First-principles data

| crystal | symmetry | case | functional | remark | result |
|---|---|---|---|---|---|
| tungsten(VI) oxytetrafluoride | I4 | N(O) center | r2SCAN+rVV10 with HSE06 band edges | further charges may be stable | trap level Et − Ev (3+/1+) 1.75 eV; trap depth Ec − Et (3+/1+) 4.53 eV; trap level Et − Ev (0/1−) 3.73 eV; trap depth Ec − Et (0/1−) 2.55 eV |
| Fe-langasite Ba₃Fe₃NbSi₂O₁₄ | - | (101̄0) slab | r2SCAN+U | - | surface energy 0.97 J m⁻² |
| promethium bismuth oxide PmBiO₄ | C2/c | - | r2SCAN | - | energy spacing of the two uppermost valence bands 0.08 eV |
| ordered GaP₀.₅Sb₀.₅ | P1 | neutral P(Ga) center (site 5 of 6), relative to the pure elements, supercell of 24 atoms | HSE06 | doubtful: it includes the strain energy of another functional's geometry | formation energy E_f 2.51 eV |